Calculated properties

* BaBeUN₃ in P2₁/m: r²SCAN largest spin moment within a sphere 0.89 μB
* PbAlCl₅ in C2/c: HSE06 calculated band gap 4.05 eV